DFT results

GGA-PBEsol gives SiSn (R-3m) a cell volume V (hexagonal axes) of 638.5 Å³ and a number of formula units Z of 12. r2SCAN+rVV10 gives CsNaF2 (cesium sodium fluoride) (Fm-3m) a unit cell volume (16 atoms) of 293.1 Å³. r²SCAN predicts that Ba4Sb3 (I-43d) has a unit cell volume of 1164 Å³, a number of formula units Z of 4 and a volume per atom of 41.58 Å³. r2SCAN+rVV10 predicts that BeTiN2 (I-42d) has a unit cell volume of 157.0 Å³ and a number of formula units Z of 4. r²SCAN predicts that Ga4P3Sb (Amm2) has a unit cell volume of 355.9 Å³, a number of formula units Z of 2 and a volume per atom of 22.25 Å³. GGA-PBEsol predicts that InGaAl4As6 (indium gallium aluminum arsenide) (Cm) has a cell volume V (24 atoms) of 569.4 Å³. r²SCAN gives CsKIn2O2 (cesium potassium indium oxide) (Cm) a unit cell volume of 310.6 Å³ and a number of formula units Z of 2. r²SCAN predicts that BaMnO2 (barium manganese oxide) (P3121) has a unit cell volume of 202.8 Å³ and a number of formula units Z of 3.